Compound & System & Theory & Remark & Result \\
\hline
bcc Na (100)/rhombohedral KPrTe2 (10-14) interface & - & r2SCAN+rVV10 with HSE06 band edges & this method failed a lab check: a barrier's change between two metals on one substrate; 4f levels left out & Ec − EF at the interface 0.11 eV; EF − Ev at the interface 1.49 eV \\
Ta3B4/GaN (10-10) stack & - & r2SCAN with HSE06 band edges & this method failed its lab check & Ec − EF at the interface 0.85 eV; EF − Ev at the interface 2.30 eV \\
TiSi2 (001) (Fddd)/hexagonal Ba4Ta2O9 (0001) interface & - & r2SCAN+rVV10 with HSE06 band edges & this method failed a lab check: a barrier's change between two metals on one substrate & Ec − EF at the interface 4.65 eV; EF − Ev at the interface 0.949 eV \\
cubic Nb3Sn (100)/cubic MnSe (100) interface & - & r2SCAN+rVV10 with HSE06 band edges & this method failed a lab check: a barrier's change between two metals on one substrate & Ec − EF at the interface 0.93 eV; EF − Ev at the interface 1.27 eV \\
hexagonal Co (10-10)/orthorhombic SrCaSi (001) interface & - & r2SCAN+rVV10 with HSE06 band edges & this method failed a lab check: a barrier's change between two metals on one substrate & Ec − EF at the interface 0.410 eV; EF − Ev at the interface 0.431 eV \\
TiN/AlGaSb2 (110) stack & - & r2SCAN with HSE06 band edges & this method failed a lab check: a barrier's change between two contacts on one III–V crystal; this method failed a lab check: a barrier's change between two nitrides or other such compounds on Si or Ge & Ec − EF at the interface 0.58 eV; EF − Ev at the interface 0.27 eV \\
delafossite PtCoO2 (01-12)/monoclinic Ag2SiS3 (001) interface & - & r2SCAN+rVV10 with HSE06 band edges & this method failed a lab check: a barrier's change between two metals on one substrate & Ec − EF at the interface 1.37 eV; EF − Ev at the interface 1.13 eV \\
rutile IrO2 (101)/hexagonal CdSe (10-10) interface & - & r2SCAN+rVV10 with HSE06 band edges & this method failed a lab check: a barrier's change between two metals on one substrate & Ec − EF at the interface 0.65 eV; EF − Ev at the interface 0.80 eV \\
L21 Co2FeAl (110)/cubic GaN (110) interface & - & r2SCAN+rVV10 with HSE06 band edges & this method failed a lab check: a barrier's change between two metals on one substrate & Ec − EF at the interface 0.94 eV; EF − Ev at the interface 2.06 eV \\
Ag (111) deposited on PbWO4 (101) (scheelite type) & - & r2SCAN+rVV10 with HSE06 band edges & - & Ec − EF at the interface 1.85 eV \\
Al(001) contact on As-terminated GaAs(001) with As replaced by Sb at the interface & 1.56×10¹⁴ per cm² & r2SCAN & an idealized interface; this method failed its lab check on Si and Ge & n-type Schottky barrier height 0.47 eV; hole Schottky barrier height 0.49 eV \\
tetragonal CuMnAs (001)/tetragonal BaO2 (001) interface & - & r2SCAN+rVV10 with HSE06 band edges & this method failed a lab check: a barrier's change between two metals on one substrate & Ec − EF at the interface 3.12 eV; EF − Ev at the interface 0.74 eV \\
ZrAg on diamond(001) & - & r2SCAN with HSE06 band edges & this method failed its lab check & Ec − EF at the interface 3.99 eV; EF − Ev at the interface 1.31 eV \\
NbSi2/CdTe (110) stack & - & r2SCAN with HSE06 band edges & this method failed a lab check: a barrier's change between two contacts on one III–V crystal; this method failed a lab check: a barrier's change between two nitrides or other such compounds on Si or Ge & Ec − EF at the interface -0.208 eV; EF − Ev at the interface 1.45 eV \\
amorphous Sc2O3 on Ga2AsP & - & r2SCAN with hybrid band edges & a learned potential made the glass; this method failed its lab check & conduction band discontinuity (Sc2O3 minus Ga2AsP) 1.44 eV; valence band discontinuity (barrier for holes from Ga2AsP into Sc2O3) 2.522 eV \\
P-3m1 TiTe2(0001) on Fm-3m KH(110) & - & r2SCAN+rVV10 with HSE06 band edges & this method failed a lab check: a barrier's change between two metals on one substrate & Ec − EF at the interface 3.75 eV; EF − Ev at the interface 0.757 eV \\
CoGa3/3C-SiC (110) stack & - & r2SCAN with HSE06 band edges & this method failed its lab check & Ec − EF at the interface 0.78 eV; EF − Ev at the interface 1.44 eV \\
tetragonal Ba2Nb5O9 (001)/InSe (0001) (P-6m2) interface & - & r2SCAN+rVV10 with HSE06 band edges & this method failed a lab check: a barrier's change between two metals on one substrate & Ec − EF at the interface -0.19 eV; EF − Ev at the interface 1.29 eV \\
P4/mmm FePt(100) on Cm InGa3N4(010) [wurtzite (11-20)] & - & r2SCAN+rVV10 with HSE06 band edges & this method failed a lab check: a barrier's change between two metals on one substrate & Ec − EF at the interface 0.599 eV; EF − Ev at the interface 1.59 eV \\
NiSi2/Si (110) stack, with La segregation & - & r2SCAN with HSE06 band edges & this method failed its lab check & Ec − EF at the interface 0.37 eV; EF − Ev at the interface 0.75 eV \\
MoB/Si (100) stack & - & r2SCAN with HSE06 band edges & this method failed its lab check & Ec − EF at the interface 0.56 eV; EF − Ev at the interface 0.56 eV \\
Pt3In/ZnS (110) stack & - & r2SCAN with HSE06 band edges & this method failed its lab check & Ec − EF at the interface 1.78 eV; EF − Ev at the interface 1.58 eV \\
Zr3Au/GaN (0001) stack & - & r2SCAN with HSE06 band edges & this method failed its lab check & Ec − EF at the interface 1.67 eV; EF − Ev at the interface 1.48 eV \\
TaGe2 on InGaAs2(001) & - & r2SCAN with HSE06 band edges & this method failed a lab check: a barrier's change between two contacts on one III–V crystal; this method failed a lab check: a barrier's change between two nitrides or other such compounds on Si or Ge & Ec − EF at the interface -0.02 eV; EF − Ev at the interface 0.54 eV \\